DFT results

| Crystal | Space group | Case | Functional | Result |
|---|---|---|---|---|
| tetragonal SrCl₂F₈ | I422 | - | r²SCAN | energy spacing of the two uppermost valence bands 0.00 eV |
| triclinic Ag₂MoCl₆ | P1̄ | - | r²SCAN+U+rVV10 | Mo–Cl nearest-neighbor distance 2.38 Å; Ag–Cl nearest-neighbor distance 2.54 Å |
| Cu3Au-type NbIr₃ | - | +3% uniaxial strain parallel to [110] | r²SCAN | wavenumber of the lowest-lying optical phonon at the Brillouin zone centre (negative if imaginary) 111.2 cm^-1 |
| tetragonal PtCuAl₄ | P4/mmm | - | r²SCAN | light transmittance τ_v of a 10 nm layer 58 %; hyperbolic bandwidth 0.00 eV; avg. Im ε_inter for λ from 800 to 2500 nm 27 |